DFT results

Crystal  Space group  Functional  Remark  Result
monoclinic Pt3BBi  C2/m  r²SCAN  -  hull distance 74 meV atom⁻¹; cohesive energy 5.31 eV per atom; total density of states (TDOS) at EF 0.43 per eV per atom; unenhanced Sommerfeld coefficient γ 5.05 mJ/(mol K²); mass density 16.34 g/cm^3; spin-orbit-corrected formation energy per atom -0.133 eV per atom
tetragonal LaAu4Al8Ge  I4/mmm  r²SCAN  -  hull distance 0.0 meV atom⁻¹; cohesive energy 4.18 eV per atom; total density of states (TDOS) at EF 0.24 per eV per atom; unenhanced Sommerfeld coefficient γ 8.0 mJ/(mol K²); mass density 7.63 g/cm^3; spin-orbit-corrected formation energy per atom -0.634 eV per atom
amorphous Ni73Si27  -  r²SCAN  a learned potential made the glass; some cells are partly ordered  phonon entropy at room temperature 3.27 k_B per atom; energy of zero-point motion 42.5 meV atom⁻¹
GeSi3O8  Pmmm  PET-OMAD-S (machine-learned potential)  -  lowest optical phonon frequency at Γ (imaginary shown as negative) 175.8 1/cm; directionally averaged linear coefficient of thermal expansion (CTE) at room temperature 4.425 ×10⁻⁶ K⁻¹; Grüneisen γ(300 K) 1.150; Cp at room temperature 181.9 J/(mol K); entropy S at T = 298.15 K 121.0 J/(mol K)